Calculated properties

a-BSiAlOxNy (B:Si:Al = 64:19:17, O:N = 50:50) was studied in r2SCAN+rVV10 (remark: a learned potential made the glass), where its vibrational entropy at 300 K equals 1.29 k_B per atom and its zero-point energy (ZPE) equals 125 meV/atom.
Within r2SCAN+rVV10, amorphous Hf31Zr29La21Nb19 oxide (remark: a learned potential made the glass) is found to have a vibrational entropy at 300 K of 2.53 k_B per atom and a zero-point energy (ZPE) of 65.2 meV/atom.
Within r2SCAN+rVV10, a-Hf₀.₄₈Nb₀.₂₂La₀.₂Ba₀.₁O₁.₉₁ (remark: a learned potential made the glass) is found to have a vibrational entropy at 300 K of 2.68 k_B per atom and a zero-point energy (ZPE) of 63.4 meV/atom.
Within r2SCAN meta-GGA, B₁₀Fe₄₀Hf₁₁Ni₃₉ metallic glass (remark: a learned potential made the glass) is found to have a vibrational entropy at 300 K of 3.55 k_B per atom and a zero-point energy (ZPE) of 40.1 meV/atom.